DFT results

HSE06 predicts that La₂Zn₂O₅ in #62 (remark: without LO-TO splitting) has an ω_max(Γ) of 601 cm-1.
r²SCAN+rVV10 gives TlSbO2 in C2/c (remark: without LO-TO splitting) an ω_max(Γ) of 606 cm-1.
r²SCAN+rVV10 gives Ru₄S₃OCl₄ in #156 (remark: doubtful; without LO-TO splitting) an ω_max(Γ) of 472 cm-1.
GFN1-xTB (tight binding) gives ordered GaP₀.₅As₀.₅ in #115 (remark: without LO-TO splitting) an ω_max(Γ) of 322 cm-1.